{"compound": "thorium manganese phosphide (Th2Mn12P7)", "space_group": "P-6", "method": "DFT (r2SCAN)", "unit-cell volume (Z = 1) [Å³]": 305.3}
{"compound": "HfZrO4", "space_group": "Cmmm", "method": "BEEF-vdW", "unit cell volume [Å³]": 155.6, "number of atoms in the cell": 12}
{"compound": "In2Se5S", "space_group": "P1", "method": "HSE06+D3(BJ)", "cell volume V [Å³]": 211.6, "number of formula units Z": 1}
{"compound": "Cd2HfTiO6", "space_group": "I4/m", "method": "DFT (PBE)", "cell volume V [Å³]": 244.5, "number of formula units Z": 2, "volume per atom [Å³]": 12.23}
{"compound": "KSbO2", "space_group": "R-3m", "method": "DFT (PBE)", "volume of the conventional unit cell (hexagonal axes, 12 atoms) [Å³]": 204.8}
{"compound": "Ta-Nb-Cu-In compound TaNb2Cu6In3", "space_group": "Cmmm", "method": "hybrid DFT (HSE06)", "unit-cell volume (Z = 2) [Å³]": 378.1}
{"compound": "Ba-Ca-Ir compound Ba2CaIr", "space_group": "Immm", "method": "r2SCAN+rVV10", "volume of the unit cell (Z = 2) [Å³]": 337.7, "volume per atom [Å³]": 42.21}
{"compound": "Pd-Mg-Cu compound Pd3MgCu2", "space_group": "P-3m1", "method": "DFT (r2SCAN)", "cell volume (6 atoms) [Å³]": 85.27}
{"compound": "Mg-Nb-Ir compound Mg3NbIr4", "space_group": "I4_1/amd", "method": "DFT (r2SCAN)", "conventional cell volume [Å³]": 481.5, "number of formula units Z": 4}
{"compound": "BaSrLiRuO6", "space_group": "F-43m", "method": "DFT (PBEsol)", "unit-cell volume (Z = 4) [Å³]": 487.5, "volume per atom [Å³]": 12.19}
{"compound": "ordered Ga0.5Al0.5Se0.25S0.75", "space_group": "P3m1", "method": "r2SCAN+rVV10", "volume of the conventional unit cell [Å³]": 179.0, "number of atoms in the cell": 8, "volume per atom [Å³]": 22.38}
{"compound": "Ti-Cu-Al compound Ti4CuAl3", "space_group": "P4/mmm", "method": "EAM (force field)", "unit cell volume (Z = 1) [Å³]": 133.6}
{"compound": "W-Pb compound W3Pb", "space_group": "Pm-3n", "method": "DFT (r2SCAN)", "unit cell volume [Å³]": 138.1, "number of atoms in the cell": 8}
{"compound": "Ba2NF", "space_group": "R-3m", "method": "DFT (r2SCAN)", "cell volume (hexagonal axes) [Å³]": 275.6, "number of formula units Z": 3}
{"compound": "zirconium chromium germanide (Zr4Cr2Ge5)", "space_group": "Ibam", "method": "DFT (r2SCAN)", "unit-cell volume [Å³]": 777.0, "number of atoms in the cell": 44}
{"compound": "PbSnO3", "space_group": "C2/m", "method": "SevenNet-l3i5 (machine-learned potential)", "cell volume (Z = 4) [Å³]": 326.6}